{"compound": "Heusler Co2MnSb", "method": "r²SCAN", "vibrational contribution to the free energy at 50 K [meV per atom]": 36, "vibrational contribution to the free energy at 100 K [meV per atom]": 33, "vibrational contribution to the free energy at 200 K [meV per atom]": 19, "vibrational contribution to the free energy at 298 K [meV per atom]": -6, "vibrational contribution to the free energy at 600 K [meV per atom]": -125, "vibrational contribution to the free energy at 1000 K [meV per atom]": -343}
{"compound": "Ba2AgP", "space_group": "R-3m", "method": "r²SCAN+rVV10", "vibrational contribution to the free energy at 50 K [meV per atom]": 16, "vibrational contribution to the free energy at 100 K [meV per atom]": 7, "vibrational contribution to the free energy at 200 K [meV per atom]": -26, "vibrational contribution to the free energy at 298 K [meV per atom]": -71, "vibrational contribution to the free energy at 600 K [meV per atom]": -253, "vibrational contribution to the free energy at 1000 K [meV per atom]": -555}